[DFT (PBEsol)] IrFe₆W (P4/mmm, No. 123): unit cell volume = 96.11 Å³, number of atoms in the cell = 8
[DFT-LDA] AgZn₄Y (F-43m, No. 216): unit cell volume = 370.0 Å³, number of formula units Z = 4, volume per atom = 15.42 Å³
[r²SCAN+U] NiLa₄NaO₈ (C2/m, No. 12): unit cell volume (Z = 2) = 388.9 Å³
[DFT-LDA] SnTiPb₂O₆ (P4/mmm, No. 123): unit cell volume = 125.9 Å³, number of atoms in the cell = 10, volume per atom = 12.59 Å³
[r2SCAN meta-GGA] Zn₂Ni₂Y₃Si₄ (C2/m, No. 12): unit cell volume (22 atoms) = 370.0 Å³, volume per atom = 16.82 Å³
[r2SCAN meta-GGA] CsSc9Se12 (P31m): unit cell volume = 592.9 Å³, number of atoms in the cell = 22, volume per atom = 26.95 Å³
[r2SCAN meta-GGA] Bi₂La₂Cs₂Se (I4/mmm, No. 139): unit cell volume = 648.6 Å³, number of atoms in the cell = 14
[r2SCAN meta-GGA] Pd2PtCu (Cmmm): unit cell volume (Z = 2) = 114.1 Å³, volume per atom = 14.26 Å³
[r2SCAN meta-GGA] Ga₆Pt₃Gd (P-6m2, No. 187): unit cell volume = 175.6 Å³, number of atoms in the cell = 10
[r²SCAN+rVV10] SnCsCl₃ (R3m, No. 160): unit cell volume (hexagonal axes) = 509.9 Å³, number of formula units Z = 3
[r2SCAN meta-GGA] AcLa2O4Br (P4/mmm): unit cell volume = 166.3 Å³, number of formula units Z = 1
[DFT (PBEsol)] MnCd₃Te₄ (R3m, No. 160): unit cell volume (hexagonal axes) = 798.0 Å³, number of atoms in the cell = 24
[r2SCAN meta-GGA] Sc4AgZn5 (P4/mmm): unit cell volume = 178.1 Å³, number of formula units Z = 1
[MACE-MPA-0 (machine-learned potential)] AlNi₂Pt (I-4m2, No. 119): unit cell volume = 101.0 Å³, number of formula units Z = 2, volume per atom = 12.63 Å³
[r²SCAN+rVV10] Fr₃TeSe (P-6, No. 174): unit cell volume = 492.0 Å³, number of formula units Z = 2
[DFT (PBE)] Ni₂CoMo (F-43m, No. 216): unit cell volume = 191.5 Å³, number of atoms in the cell = 16
[DFT (PBEsol)] LaYSc2O6 (Pmn21): unit cell volume (20 atoms) = 251.6 Å³, volume per atom = 12.58 Å³
[r2SCAN meta-GGA] CuAgBa₂ (R3m, No. 160): unit cell volume (hexagonal axes) = 467.9 Å³, number of formula units Z = 3
[MS1] MoP (P6₃/mmc, No. 194): unit cell volume = 57.41 Å³, number of atoms in the cell = 4
[r²SCAN+rVV10] MgGeZn2SO3 (Pmm2): unit cell volume = 129.7 Å³, number of atoms in the cell = 8
[MACE-MPA-0 (machine-learned potential)] SnPbLi₂ (P4/mmm, No. 123): unit cell volume = 87.38 Å³, number of formula units Z = 1, volume per atom = 21.84 Å³
[r²SCAN0] aragonite-type PbCO₃: unit cell volume = 267.0 Å³, number of formula units Z = 4
[LAK] SnCa₂O₄ (I4/mmm, No. 139): unit cell volume = 194.0 Å³, number of atoms in the cell = 14, volume per atom = 13.86 Å³
[HSE06 hybrid DFT] ordered Hg₀.₅Zn₀.₅Te (P3m1, No. 156): unit cell volume (4 atoms) = 127.9 Å³, volume per atom = 31.97 Å³